Computed values

C16H22O8 (space group P-1)
functional: rVV10
unit-cell volume: 414.9 Å³
number of atoms in the cell: 46

WNbS2Se2 (space group P3m1)
functional: rVV10
unit-cell volume: 124.0 Å³
number of atoms in the cell: 6
volume per atom: 20.66 Å³

Ti-W-Al compound TiWAl (space group Cmcm)
functional: r²SCAN+SOC
unit-cell volume (Z = 4): 187.8 Å³

BaSrAuGeSi2 (space group Fmmm)
functional: DFT (r2SCAN)
unit-cell volume: 1222 Å³
number of atoms in the cell: 48

calcium palladium antimonide CaPd2Sb (space group Pnma)
functional: DFT-PBEsol
unit-cell volume: 327.8 Å³
number of formula units Z: 4
volume per atom: 20.49 Å³

hafnium nickel silicide HfNi2Si2 (space group I4/mmm)
functional: DFT (r2SCAN)
unit-cell volume (Z = 2): 133.1 Å³

beta-MoGe2
functional: DFT (r2SCAN)
unit-cell volume (6 atoms): 90.24 Å³
volume per atom: 15.04 Å³

magnesium yttrium oxide MgY3O (space group Pm-3m)
functional: HISS
unit-cell volume (Z = 1): 112.8 Å³

CaIn2S4 (space group Imma)
functional: r²SCAN+rVV10
unit-cell volume (28 atoms): 670.0 Å³
volume per atom: 23.93 Å³

cesium aluminum sulfide CsAlS2 (space group I-42d)
functional: r²SCAN+rVV10
unit-cell volume: 446.4 Å³
number of formula units Z: 4

Mo3MnN4 (space group P2/m)
functional: SevenNet-0 (machine-learned potential)
unit-cell volume: 79.41 Å³
number of formula units Z: 1
volume per atom: 9.927 Å³

Ba2TeBr2 (space group P-3m1)
functional: r²SCAN+rVV10
unit-cell volume: 198.6 Å³
number of atoms in the cell: 5

TiAl3-type Pd3In (space group I4/mmm)
functional: DFT (r2SCAN)
unit-cell volume (8 atoms): 127.9 Å³

Ho-Ir compound HoIr (space group Pm-3m)
functional: DFT-PBE
unit-cell volume (2 atoms): 39.64 Å³
volume per atom: 19.82 Å³

SrZnGa (space group P63/mmc)
functional: DFT (r2SCAN)
unit-cell volume (6 atoms): 149.9 Å³
volume per atom: 24.99 Å³

Au4InAl (space group P21/m)
functional: DFT (r2SCAN)
unit-cell volume: 220.3 Å³
number of formula units Z: 2

Ti3HfS4O4 (space group Cmmm)
functional: DFT (LDA)
unit-cell volume: 340.3 Å³
number of formula units Z: 2

GeSb2Se4 (space group R3m)
functional: r²SCAN+rVV10
unit-cell volume (hexagonal axes): 544.4 Å³
number of formula units Z: 3

SrLaAuSi3 (space group Amm2)
functional: PET-MAD-S 1.6 (machine-learned potential)
unit-cell volume (Z = 4): 551.6 Å³

lanthanum lutetium sulfide LaLuS3 (space group Cmcm)
functional: DFT-PBE
unit-cell volume (Z = 4): 475.6 Å³

lanthanum tin germanide La2SnGe (space group Pm)
functional: DFT (r2SCAN)
unit-cell volume: 118.9 Å³
number of atoms in the cell: 4

Pb3Ti8SiN4 (space group R-3m)
functional: HISS
unit-cell volume (hexagonal axes, Z = 3): 686.5 Å³
volume per atom: 14.30 Å³

Li-Ag-Al compound LiAg2Al (space group Fm-3m)
functional: r²SCAN+rVV10
unit-cell volume (16 atoms): 245.0 Å³

β1-AlCu3 (space group Fm-3m)
functional: hybrid DFT (HSE06)
unit-cell volume (16 atoms): 199.9 Å³
volume per atom: 12.50 Å³